Calculations on ordered Hf₀.₅Zr₀.₅Fe (No. 123) with DFT (r2SCAN) yield an antiferromagnetic-to-paramagnetic transition temperature of 488 K, a mean-field transition temperature TMF of 572 K, a Weiss temperature of 220 K and a slowest magnon speed of 41 km s⁻¹.

With hybrid DFT (HSE06), we obtain for CaFe₂Si₂ (No. 139) (-1% uniaxial strain along [001]) a net spin moment of 0.46 μB/atom.

Calculations on CB electrons in Mg₂HfTiN₄ (No. 10) with HSE06 with spin–orbit coupling yield a Seebeck coefficient S at T = 600 K and doping concentration 1e+18 cm⁻³ of -586 μV/K, a Seebeck coefficient S at T = 600 K and doping concentration 1e+19 cm⁻³ of -390 μV/K, a Seebeck coefficient S at T = 600 K and doping concentration 1e+20 cm⁻³ of -207 μV/K and a Seebeck coefficient S at T = 600 K and doping concentration 1e+21 cm⁻³ of -74 μV/K.

With r2SCAN with HSE06 band edges, we obtain for substitutional iron on the zinc site (Fe_{Zn}) in SrZn₂As₂ (No. 164) (in the growth that favours it most) a charge-state +1 formation energy (EF at the VB maximum) of 0.31 eV, a charge-state 0 formation energy (EF at the VB maximum) of 0.48 eV, a charge-state -1 formation energy (EF at the VB maximum) of 1.33 eV and a charge-state -2 formation energy (EF at the VB maximum) of 3.12 eV.

Calculations on Co3Cu4 (Imm2) with BLYP (remark: doubtful: it includes the strain energy of another functional's geometry) yield a formation energy from the elements of 0.15 eV/atom.

With DFT (r2SCAN), we obtain for SrRhCu3 (Cmcm) an ωp of 3.53 eV, a vF,rms of 4.30 ×10⁵ m/s, a figure of merit ρ0λ of 18.5 ×10⁻¹⁶ Ω m², an ωp,min of 2.89 eV, a maximum plasma frequency of 4.39 eV and an electrical resistivity times electron mean free path (ρ·λ) for transport along the best axis of 12.1 ×10⁻¹⁶ Ω m².

Calculations on C₁₇H₁₃F₃N₂O₃S (No. 2) with r2SCAN+rVV10 yield a volume per atom of 10.7 Å3/atom.

With DFT (r2SCAN), we obtain for NiCuSb₄ (No. 14) an imaginary dielectric function ε2 (interband only) at 0.5 eV of 56, an imaginary dielectric function ε2 (interband only) at 0.75 eV of 46, an imaginary dielectric function ε2 (interband only) at 1 eV of 53, an imaginary dielectric function ε2 (interband only) at 1.25 eV of 55, an imaginary dielectric function ε2 (interband only) at 1.5 eV of 47 and an imaginary dielectric function ε2 (interband only) at 2 eV of 36.

With hybrid DFT (HSE06), we obtain for Au₂ZrTe₃ (No. 11) a calculated E_gap of 0.00 eV.

Calculations on eta-TiNi₃ with DFT (r2SCAN) yield a calculated density of 8.17 g/cm^3, an E_coh of 5.13 eV/atom and a density of states at the Fermi level of 0.17 per eV per atom.

With r2SCAN+rVV10, we obtain for KSr₄Au₂Si₂Cl₃ (No. 166) a calculated density of 4.83 g/cm^3, an E_coh of 4.03 eV/atom and a density of states at the Fermi level of 0.172 per eV per atom.

With DFT (r2SCAN), we obtain for Y₂HfS₅ (No. 62) an electron effective mass along b of 0.51 m0, an electron effective mass along c of 0.84 m0 and an effective mass of electrons along the crystallographic a axis of 1.1 m0.

Calculations on CaIrGa3 (I4mm) with DFT (r2SCAN) yield an Ir 5d orbital occupancy per atom of 8.2, an occupied Ir 5d band center relative to the Fermi level of -2.65 eV, a Ga 4s orbital occupancy per atom of 1.2, an occupied Ga 4s band center relative to the Fermi level of -6.54 eV, a Ga 4p orbital occupancy per atom of 2.2 and an occupied Ga 4p band center relative to the Fermi level of -3.38 eV.

Calculations on B₂NP (No. 31) (+1.8% shear strain between [100] and [010]) with LDA (VWN) yield a calculated smallest valence-to-conduction band gap at the same k-point of 0.731 eV.

Calculations on amorphous Al54B25Si16Sr5 oxide with r2SCAN+rVV10 (remark: a learned potential made the glass) yield a phonon heat capacity Cv(100 K) in the harmonic approximation of 0.256 kJ/(kg K), a phonon heat capacity Cv(150 K) in the harmonic approximation of 0.411 kJ/(kg K), a phonon heat capacity Cv(200 K) in the harmonic approximation of 0.547 kJ/(kg K), a phonon heat capacity Cv(250 K) in the harmonic approximation of 0.661 kJ/(kg K), a phonon heat capacity Cv(300 K) in the harmonic approximation of 0.756 kJ/(kg K) and a phonon heat capacity Cv(400 K) in the harmonic approximation of 0.895 kJ/(kg K).

Calculations on Cs₃InV₂Cl₉ (No. 12) with r2SCAN+U+rVV10 shifted to the HSE06 gap yield an index of refraction at 35° to the a-axis for a wavelength of 589 nm of 1.59, an index of refraction for b-polarized light (589 nm) of 2.02 and a principal refractive index at 589 nm (axis inclined 34° to c) of 2.03.

Calculations on CB electrons in BeCdSn₂As₄ (No. 82) with r2SCAN with spin–orbit coupling (remark: The undoped crystal's own electrons and holes change the coefficient by 10 μV/K or more up to 10¹⁸ per cm³ at 900 K, and the second set's often at heavier doping and lower temperature too. Those values hang on the gap, and on giving electrons and holes the same relaxation time. r2SCAN usually makes a gap too narrow. HSE06 gives these bands a gap of 0.77 eV) yield a Seebeck coefficient S at T = 900 K and doping concentration 1e+18 cm⁻³ of -237 μV/K, a Seebeck coefficient S at T = 900 K and doping concentration 1e+19 cm⁻³ of -280 μV/K and a Seebeck coefficient S at T = 900 K and doping concentration 1e+20 cm⁻³ of -160 μV/K.

Calculations on the (101) surface of Sc3Zr2Ni5Sn5 (Imm2) (no spin) with DFT (r2SCAN) yield a surface energy of 1.59 J/m^2.

With r2SCAN+U shifted to the HSE06 gap, we obtain for CH3CeO7S (P43) a n⊥c (λ = 589 nm) of 1.63 and a refractive index for 589 nm light polarised parallel to the c-axis of 1.61.

Calculations on La₂ZnO₄ (No. 62) (temperature: 900, bands: hse06, doping: 19) with r2SCAN's bands fitted to HSE06's (with spin-orbit coupling) yield a band gap (+) or band overlap (−) of the band structure used, in HSE06 with SOC of 4.36 eV.

With r2SCAN+U+rVV10, we obtain for Mn(PF₆)₂ (No. 2) an overall nucleus-to-nucleus thickness of the 2D sheet of 6.64 Å, an interlayer distance in the bulk crystal of 7.77 Å and a closest interlayer contact distance of 2.83 Å.

With r2SCAN+rVV10, we obtain for a (201̄)-oriented surface of C₁₀H₁₄N₂O₈P₂Zn₂ (No. 14) (terminated by H (out of C₂H), with O (out of CH₂O₂), H (out of HNO), P (out of CP), HO (out of ZnCH₃O), ZnCH₂ (out of ZnCH₃O), C (out of CP), NO (out of HNO), CH₂O (out of CH₂O₂), C₂H, 2 C (out of C₂H) and CH₂O₂ beneath) an occupied surface-state energy relative to the VBM of 0.57 eV, an unoccupied surface-state depth (Ec − Ess) of 0.39 eV and a mean tensile surface stress (τ11 + τ22)/2 of 0.0 N/m.

With DFT (r2SCAN), we obtain for the 119Sn Mössbauer spectrum of Pr2Zn5Sn (Cmcm) a tin isomer shift referenced to SnO₂ or CaSnO₃ of 1.77 mm/s, a tin quadrupole splitting Δ of 0.50 mm/s, a main component Vzz of the EFG tensor at Sn of -5.96 ×10²¹ V/m² and an asymmetry parameter of the electric field gradient at Sn of 0.35.

With SOGGA, we obtain for SrNiF4 (Cmcm) a max. atomic spin moment ms of 1.702 μB.

With hybrid DFT (HSE06), we obtain for YMg₃P₃ (No. 194) a calculated E_gap of 1.45 eV.

With DFT (r2SCAN), we obtain for BaSr₂Ti₃O₉ (No. 164) (+2.4% uniaxial strain along [11-20]) (remark: doubtful: the result may have an error that comes from the set-up or the analysis) an average electron effective mass of 0.62 m0.

Calculations on ordered Hf₀.₅Zr₀.₅Zn (No. 225) with DFT (r2SCAN) yield a real part of the dielectric function at 633 nm of 7.4 and an ε″(633 nm) of 28.

With DFT-PBEsol, we obtain for Hg₃STe₂ (No. 36) a bulk elastic modulus of 47 GPa.

Calculations on La2S3 (Pnma) with r2SCAN+rVV10 yield a formation energy from the elements of -2.54 eV/atom. In experiments on La2S3 (Pnma), the formation enthalpy is -1184.1 kJ/mol (rhomb, 298 K).

With hybrid DFT (HSE06), we obtain for KRb₃Ag₄Se₄ (No. 107) (+3.6% shear strain between [001] and [110]) a lowest Γ-point phonon frequency excluding acoustic modes (imaginary reported as negative) of 36.23 cm^-1.

Calculations on C₅H₉Cl₄FeN₂ (No. 4) with r2SCAN+rVV10 yield a main component Vzz of the EFG tensor at Fe of 1.13 ×10²¹ V/m² and an asymmetry parameter of the electric field gradient at Fe of 0.31.

With r2SCAN with spin–orbit coupling, we obtain for holes in AgZn₂F₅ (No. 63) a Seebeck coefficient S at T = 300 K and doping concentration 1e+18 cm⁻³ of 774 μV/K, a Seebeck coefficient S at T = 300 K and doping concentration 1e+19 cm⁻³ of 575 μV/K, a Seebeck coefficient S at T = 300 K and doping concentration 1e+20 cm⁻³ of 377 μV/K and a Seebeck coefficient S at T = 300 K and doping concentration 1e+21 cm⁻³ of 177 μV/K.